Calculated properties

Calculations on TiNi3Au2 (R3m) with r2SCAN yield a total spin moment per formula unit of 0.00 μB.

With r2SCAN, we obtain for CrRuIrGa (F-43m) a total spin moment per formula unit of 0.00 μB.

Calculations on PbHg2Zr4N3 (#164) with r2SCAN yield a total spin moment per formula unit of 0.00 μB.

Calculations on Hf4Zr6Ga3Sb3 (P-62m) with PBEsol yield a total spin moment per formula unit of 0.00 μB.

With PBEsol, we obtain for LiPrO2 (#14) (remark: other calculations of this phase find no net moment) a total spin moment per formula unit of 2.0 μB.

Calculations on CaFe4(PO4)4 (#2) with r2SCAN+U yield a total spin moment per formula unit of 0.00 μB.

Calculations on cubic BaFeO3 with rSCAN yield a total spin moment per formula unit of 4.00 μB.

Calculations on TiVMn (#74) with PBEsol yield a total spin moment per formula unit of 0.00 μB.

Calculations on Cu2FeSc4AlO10 (#187) with r2SCAN+U yield a total spin moment per formula unit of 0.00 μB.

With r2SCAN, we obtain for SrCoSb2S5 (#127) (remark: the magnetic order is undecided) a total spin moment per formula unit of 1.07 μB.

With vdW-DF3-opt2, we obtain for GdScS3 (#62) (remark: in its own antiferromagnetic order) a total spin moment per formula unit of 0.00 μB.

Calculations on MgSc2Te4 (C2/m) with HSE06 yield a total spin moment per formula unit of 0.00 μB.

With r2SCAN, we obtain for BaEu4Y (#123) (remark: another spin order may be lower) a total spin moment per formula unit of 31.65 μB.

With PBE+U, we obtain for Cu2NiAs2O7 (#15) a total spin moment per formula unit of 0.00 μB.

With r2SCAN, we obtain for Ru2FeSn (Fm-3m) a total spin moment per formula unit of 4.34 μB.

Calculations on HfTi2O5 (#15) with r2SCAN+U (remark: the magnetic order is undecided) yield a total spin moment per formula unit of 2.0 μB.

Calculations on Ca2CuF8 (#12) with PBEsol (remark: other calculations of this phase find no net moment) yield a total spin moment per formula unit of 1.00 μB.

With r2SCAN, we obtain for V2Fe3Co4 (#12) a total spin moment per formula unit of 12.18 μB.

Calculations on Li4CoAlO6 (#5) with r2SCAN+U yield a total spin moment per formula unit of 0.00 μB.

Calculations on rock-salt NdS with SCAN (remark: other calculations of this phase find no net moment) yield a total spin moment per formula unit of 3.52 μB.

Calculations on La3BiTe2 (P-3m1) with r2SCAN+rVV10 yield a total spin moment per formula unit of 0.00 μB.

Calculations on Hf2MnCo3 (#166) with HSE06 yield a total spin moment per formula unit of 5.86 μB.

With r2SCAN+rVV10, we obtain for MnThI6 (R3) a total spin moment per formula unit of 0.00 μB.

Calculations on K3YU2S6 (C2/m) with r2SCAN+rVV10 yield a total spin moment per formula unit of 6.0 μB.

With r2SCAN+rVV10, we obtain for Cs3CuS2 (R-3c) a total spin moment per formula unit of 0.00 μB.

With HSEsol, we obtain for SrTiO3 (#167) a total spin moment per formula unit of 0.00 μB.

Calculations on VFeNi4 (Cmmm) with MGGAC (remark: doubtful) yield a total spin moment per formula unit of 0.11 μB.

Calculations on Sr2(SO4)F2 (I-42m) with r2SCAN yield a total spin moment per formula unit of 0.00 μB.

With r2SCAN+rVV10, we obtain for Sr2Ta2O7 (#63) a total spin moment per formula unit of 0.00 μB.

With r2SCANh, we obtain for Cu12OsO4(PO4)3 (#8) a total spin moment per formula unit of 0.00 μB.

Calculations on TlCu2Te2 (#139) with r2SCAN yield a total spin moment per formula unit of 0.00 μB.

Calculations on Bi2Mg3Al2Te3 (Imm2) with r2SCAN yield a total spin moment per formula unit of 0.00 μB.